DFT results

Within HSEsol, Tl2AgI3 (R-3) is found to have a calculated electronic band gap of 2.9 eV.